Bi2Pd9Ti (P4/mmm) by DFT (r2SCAN) => density of states at the Fermi level with spin-orbit coupling 0.58 per eV per atom
amorphous 76.4SiO2-12.4B2O3-11.2MgO (mol%) by r²SCAN+rVV10 (remark: a learned potential made the glass; the cells have voids) => longitudinal sound velocity 5.24 km s⁻¹, vT 3.19 km s⁻¹